DFT results

VSbO5 (space group C2/c) by r²SCAN+U => bulk modulus 58 GPa
As2 O1 Yb4 (space group I4/mmm) by r2SCAN meta-GGA => bulk modulus 70 GPa
ordered InP$_{0.4}$Sb$_{0.6}$ (space group I$\bar{4}$m2) by PET-MAD-S 1.6 (machine-learned potential) => bulk modulus 50 GPa
C3H7CoNO7 (space group P212121) by r²SCAN+U+rVV10 => bulk modulus 21 GPa
Cu2 Mo3 Se8 Ti1 (space group R$\bar{3}$m) by r²SCAN+rVV10 => bulk modulus 85 GPa
C$_{12}$H$_{14}$BiBr$_5$N$_2$ (space group P2$_1$/c) by r²SCAN+rVV10 => bulk modulus 16 GPa
Hf3MoC4 (space group Pmmm) by PET-OMat-S (machine-learned potential) => bulk modulus 255 GPa
Ca2InRuO6 (space group P21/c) by r2SCAN meta-GGA => bulk modulus 163 GPa
LiSi2As3 (space group Imm2) by DFT (PBEsol) => bulk modulus 54 GPa
Co1 Ta1 Te2 (space group P2$_1$/c) by r²SCAN+rVV10 => bulk modulus 41 GPa
β-ReO$_2$ by r2SCAN meta-GGA => bulk modulus 293 GPa
ordered Ge$_{0.75}$Si$_{0.25}$O$_2$ (space group Cmmm) by r2SCAN meta-GGA => bulk modulus 266 GPa